chalcopyrite CuGaTe2 in I-42d, No. 122 (temperature: 600, bands: hse06, carriers: holes, doping: 19) was studied in phonons at Γ and the response to a field (r²SCAN), where its relative permittivity ε_r (static, AMSET input) equals 13.5 and its effective PO phonon energy ħω_PO equals 25 meV. BaCoZnP in P4/nmm, No. 129 was studied in r²SCAN+rVV10, where its Co quadrupolar coupling magnitude equals 17.7 MHz, its frequency of the uppermost Co NQR line equals 3.80 MHz, its V_zz(Zn) equals 2.51 ×10²¹ V/m², its zinc electric field gradient (EFG) asymmetry parameter equals 0.00, its Zn quadrupolar coupling magnitude equals 7.42 MHz and its frequency of the uppermost Zn NQR line equals 2.23 MHz. Sn on Sb's site in KSb in P21/c (site 4e at 0.32 0.17 0.62) was studied in HSE06, where its (0/−) CTL above the VBM equals 0.80 eV and its (0/−) CTL below the CBM equals 0.43 eV. Within r²SCAN+rVV10, RbKTcCl6 in P-31c, No. 163 is found to have an in-plane electron effective mass m*_ab of 27 m_e and a m_e* along c of 31 m_e.